Task: estimate the r2SCAN meta-GGA result for CuAu-ordered Ga2AsP in P-4m2.
Answer: fixed-lattice dE_CBM/dT at room temperature -0.23 meV/K, zero-point renormalization of the conduction band minimum at fixed lattice parameters -33 meV and electron–phonon renormalisation of the conduction band minimum at room temperature with fixed lattice parameters -83 meV

Q: What does r2SCAN meta-GGA give for rhombohedral Cu6Zn3As4S12 in R3, rhombohedral?
A: The slope of the VB edge energy vs. temperature at room temperature in a fixed cell is -0.03 meV/K, the zero-point renormalization of the valence band maximum at fixed lattice parameters is 11 meV and the VBM renormalization at room temperature without thermal expansion is 1 meV.

Task: estimate the r2SCAN meta-GGA result for half-Heusler TiRhSb.
Answer: fixed-lattice dE_CBM/dT at room temperature -0.08 meV/K, zero-point renormalization of the conduction band minimum at fixed lattice parameters -16 meV and electron–phonon renormalisation of the conduction band minimum at room temperature with fixed lattice parameters -31 meV

Task: estimate the r2SCAN meta-GGA result for CaC2-type BaO2.
Answer: fixed-lattice dE_CBM/dT at room temperature 0.32 meV/K, zero-point renormalization of the conduction band minimum at fixed lattice parameters -52 meV and electron–phonon renormalisation of the conduction band minimum at room temperature with fixed lattice parameters 26 meV

Task: estimate the r2SCAN meta-GGA result for calcite-type AlBO3.
Answer: slope of the VB edge energy vs. temperature at room temperature in a fixed cell 0.24 meV/K, zero-point renormalization of the valence band maximum at fixed lattice parameters 402 meV and VBM renormalization at room temperature without thermal expansion 432 meV

Q: What does r2SCAN meta-GGA give for orthorhombic Cu2SiS3 in Cmc21, orthorhombic?
A: The fixed-lattice dE_CBM/dT at room temperature is -0.40 meV/K, the zero-point renormalization of the conduction band minimum at fixed lattice parameters is -88 meV and the electron–phonon renormalisation of the conduction band minimum at room temperature with fixed lattice parameters is -164 meV.

Task: estimate the r2SCAN meta-GGA result for tetragonal Ag2ZnSiSe4 in I-4, tetragonal.
Answer: fixed-lattice dE_CBM/dT at room temperature -0.11 meV/K, zero-point renormalization of the conduction band minimum at fixed lattice parameters -24 meV and electron–phonon renormalisation of the conduction band minimum at room temperature with fixed lattice parameters -47 meV